Simulation summary

r²SCAN+rVV10 gives a hexagonal BN(0001)/Si2N2O(010) junction a W_sep of 0.405 J/m², a d_min (film–substrate) of 1.64 angstrom and an interface dipole Δ of -0.543 eV.
HSE06 predicts that a BaNiO2(010) slab (Cmcm) (outermost layer Ba, subsurface 2 O, from the bulk band edges) has a surface electron affinity of 0.17 eV.
r2SCAN gives Cu2Cr3HfS8 (Pmna) a logarithmic volume derivative of the magnetic moment of 0.59 and a modulus of hydrostatic compression of 93.0 GPa.
r2SCAN predicts that ZrMn3Rh4 (Im-3m) has a C_abs/V of a small sphere in water (400–700 nm) of 14 μm²/μm³ and a C_abs/V of a small sphere in water (700–1350 nm) of 4.6 μm²/μm³.
HSEsol predicts that Mo2Ga2C (P63/mmc) has a density of electronic states g(E) within roughly 0.4 eV on either side of the Fermi level of 0.309 states/eV per atom.
r²SCAN+U and HSE06 predicts that MnCrF5 (C2/c) has a total (electronic + ionic) dielectric constant of 7.2.
rVV10 predicts that GeSnS3Te (P3m1) (-0.5% biaxial strain in the (0001) plane) has a V/N of 23.8 Å^3/atom.
r²SCAN+rVV10 predicts that amorphous In90Sn10 oxide (remark: a learned potential made the glass) has a mass per unit volume of 6.86 g/cc.
r2SCAN gives MnGe (P6/mmm) a V/N of 15.2 Å^3/atom.
r2SCAN gives Sm4MgRh (F-43m) an elastic modulus c11 of 82.3 GPa, an elastic modulus c12 of 37.5 GPa and an elastic modulus c44 of 25.5 GPa.
r2SCAN predicts that Sc2Mg2Ti (I4/mmm) has an average net Bader charge per Sc atom of 0.96 e, an average net Bader charge per Mg atom of -0.29 e and an average net Bader charge per Ti atom of -1.35 e.
PBEsol predicts that Mg3Hf2TiIr3Al3 (Imm2) (+0.75% biaxial strain in the (001) plane) (remark: doubtful) has a total (electronic + ionic) dielectric constant of 37.4.
r²SCAN and r²SCAN+rVV10 gives PtO2 (P63mc) a high-frequency dielectric constant of 7.60, an ε_ion of 2.26, a n of 2.76, an optical birefringence of 1.209, a reflectivity below the band gap of 0.219 and a high-frequency polarizability α_∞ of 5.70 Å³ per formula unit.
r2SCAN predicts that NiPd3Au2 (Cmmm) has an EFG V_zz (Ni) of 9.36 ×10²¹ V/m², a quadrupole asymmetry parameter for nickel of 0.34, an absolute value of the nuclear quadrupole coupling constant of nickel of 36.7 MHz and a highest NQR transition frequency for Ni of 18.7 MHz.
DD-RSH-CAM predicts that Rh substituting for Cu in delafossite YCuO2 (R-3m) (25% Rh) has a computed largest eigenvalue gap in the neighborhood of the Fermi level of 3.255 eV, a computed HOMO-LUMO gap of 3.255 eV and a total magnetic moment per cell of 2 μ_B. As measured, undoped YCuO2 (phase not stated) has an optical gap of 3.5 eV.
r²SCAN+rVV10 gives K3Sm2ErTe6 (C2/m) an effective mass of electrons along the crystallographic a axis of 0.41 mₑ, an electron m* (∥ b) of 0.41 mₑ and an effective mass of electrons along the ab-plane normal of 0.73 mₑ.